First-principles data

We ran r2SCAN + spin-orbit coupling on electron transport in AlGeO₃ (P3̄1m) and found that its maximum S²σ/τ at 300 K is 2.7 ×10¹⁰ W/(m K² s), its maximum S²σ/τ at 600 K is 7.3 ×10¹⁰ W/(m K² s) and its maximum S²σ/τ at 900 K is 13 ×10¹⁰ W/(m K² s). We ran HSE06 + spin-orbit coupling on holes in the valence band of ZnSr₂AsN (P2₁/m) and found that its maximum S²σ/τ at 300 K is 8.2 ×10¹⁰ W/(m K² s), its maximum S²σ/τ at 600 K is 22 ×10¹⁰ W/(m K² s) and its maximum S²σ/τ at 900 K is 34 ×10¹⁰ W/(m K² s). When electron transport in SnSe₃ (P2₁/m) is calculated with r2SCAN + spin-orbit coupling (remark: The undoped crystal's own electrons and holes change the coefficient by 10 μV/K or more up to 10²¹ per cm³ at 300 K, up to 10²¹ at 600 K and up to 10²¹ at 900 K, and the second set's often at heavier doping and lower temperature too. Those values, of which some even have their sign reversed, hang on the overlap, and on giving electrons and holes the same relaxation time. r2SCAN can close a real gap. HSE06 gives these bands no gap), the maximum S²σ/τ at 300 K is 5.5 ×10¹⁰ W/(m K² s), the maximum S²σ/τ at 600 K is 11 ×10¹⁰ W/(m K² s) and the maximum S²σ/τ at 900 K is 8.4 ×10¹⁰ W/(m K² s). When holes in the valence band of SnAu₂CaSe₄ (I222) is calculated with r2SCAN + spin-orbit coupling, the maximum S²σ/τ at 300 K is 4.7 ×10¹⁰ W/(m K² s), the maximum S²σ/τ at 600 K is 11 ×10¹⁰ W/(m K² s) and the maximum S²σ/τ at 900 K is 18 ×10¹⁰ W/(m K² s). We ran r2SCAN + spin-orbit coupling on electron transport in sodium tellurate (Pbcn) and found that its maximum S²σ/τ at 300 K is 3.1 ×10¹⁰ W/(m K² s), its maximum S²σ/τ at 600 K is 8.6 ×10¹⁰ W/(m K² s) and its maximum S²σ/τ at 900 K is 14 ×10¹⁰ W/(m K² s). We ran r2SCAN + spin-orbit coupling on electrons in SrGeSe2 (Pmc21) (remark: The undoped crystal's own electrons and holes change the coefficient by 10 μV/K or more up to 10¹⁸ per cm³ at 900 K, and the second set's often at heavier doping and lower temperature too. Those values hang on the gap, and on giving electrons and holes the same relaxation time. r2SCAN usually makes a gap too narrow. HSE06 gives these bands a gap of 1.07 eV) and found that its peak τ-scaled power factor σS²/τ at 300 K under the constraint abs(S) ≥ 100 μV K⁻¹ is 3.1 ×10¹⁰ W/(m K² s), its peak τ-scaled power factor σS²/τ at 600 K under the constraint abs(S) ≥ 100 μV K⁻¹ is 8.6 ×10¹⁰ W/(m K² s) and its peak τ-scaled power factor σS²/τ at 900 K under the constraint abs(S) ≥ 100 μV K⁻¹ is 20 ×10¹⁰ W/(m K² s). We ran HSE06 + spin-orbit coupling on electron transport in Sn₃In₄O₁₂ (P1) and found that its maximum S²σ/τ at 300 K is 1.9 ×10¹⁰ W/(m K² s), its maximum S²σ/τ at 600 K is 5.3 ×10¹⁰ W/(m K² s) and its maximum S²σ/τ at 900 K is 9.5 ×10¹⁰ W/(m K² s). We ran r2SCAN + spin-orbit coupling on holes in PdSnSe4 (C2/m) (remark: The undoped crystal's own electrons and holes change the coefficient by 10 μV/K or more up to 10¹⁹ per cm³ at 300 K, up to 10¹⁹ at 600 K and up to 10²⁰ at 900 K, and the second set's often at heavier doping and lower temperature too. Those values, of which some even have their sign reversed, hang on the gap, and on giving electrons and holes the same relaxation time. r2SCAN usually makes a gap too narrow. HSE06 gives these bands a gap of 0.32 eV) and found that its maximum S²σ/τ at 300 K is 2.7 ×10¹⁰ W/(m K² s), its maximum S²σ/τ at 600 K is 7.3 ×10¹⁰ W/(m K² s) and its maximum S²σ/τ at 900 K is 15 ×10¹⁰ W/(m K² s). We ran r2SCAN + spin-orbit coupling on holes in the valence band of cubic lutetium oxide and found that its maximum S²σ/τ at 300 K is 4.5 ×10¹⁰ W/(m K² s), its maximum S²σ/τ at 600 K is 6.3 ×10¹⁰ W/(m K² s) and its maximum S²σ/τ at 900 K is 7.0 ×10¹⁰ W/(m K² s). We ran r2SCAN + spin-orbit coupling on holes in the valence band of tin(II) phosphite (Cc) and found that its maximum S²σ/τ at 300 K is 7.8 ×10¹⁰ W/(m K² s), its maximum S²σ/τ at 600 K is 18 ×10¹⁰ W/(m K² s) and its maximum S²σ/τ at 900 K is 26 ×10¹⁰ W/(m K² s). We ran HSE06 + spin-orbit coupling on electron transport in beta-antimony trioxide and found that its maximum S²σ/τ at 300 K is 5.5 ×10¹⁰ W/(m K² s), its maximum S²σ/τ at 600 K is 16 ×10¹⁰ W/(m K² s) and its maximum S²σ/τ at 900 K is 29 ×10¹⁰ W/(m K² s). We ran r2SCAN + spin-orbit coupling on electron transport in sillimanite (Al₂SiO₅) and found that its maximum S²σ/τ at 300 K is 2.7 ×10¹⁰ W/(m K² s), its maximum S²σ/τ at 600 K is 7.6 ×10¹⁰ W/(m K² s) and its maximum S²σ/τ at 900 K is 14 ×10¹⁰ W/(m K² s). When holes in BaSrMgBi2 (Cmc21) is calculated with HSE06 + spin-orbit coupling, the maximum S²σ/τ at 300 K is 2.7 ×10¹⁰ W/(m K² s), the maximum S²σ/τ at 600 K is 8.9 ×10¹⁰ W/(m K² s) and the maximum S²σ/τ at 900 K is 16 ×10¹⁰ W/(m K² s). We ran HSE06 + spin-orbit coupling on holes in the valence band of La₃SbS₆ (Cmc2₁) and found that its maximum S²σ/τ at 300 K is 9.0 ×10¹⁰ W/(m K² s), its maximum S²σ/τ at 600 K is 11 ×10¹⁰ W/(m K² s) and its maximum S²σ/τ at 900 K is 12 ×10¹⁰ W/(m K² s). We ran r2SCAN + spin-orbit coupling on holes in the valence band of Sn₃PbTe₄ (Pm3̄m) (remark: The undoped crystal's own electrons and holes change the coefficient by 10 μV/K or more up to 10¹⁹ per cm³ at 300 K, up to 10¹⁹ at 600 K and up to 10²⁰ at 900 K, and the second set's often at heavier doping and lower temperature too. Those values hang on the overlap, and on giving electrons and holes the same relaxation time. r2SCAN can close a real gap. HSE06 gives these bands no gap) and found that its maximum S²σ/τ at 300 K is 47 ×10¹⁰ W/(m K² s), its maximum S²σ/τ at 600 K is 100 ×10¹⁰ W/(m K² s) and its maximum S²σ/τ at 900 K is 140 ×10¹⁰ W/(m K² s). We ran r2SCAN + spin-orbit coupling on holes in SrY2S4 (Cmcm) and found that its maximum S²σ/τ at 900 K is 27 ×10¹⁰ W/(m K² s).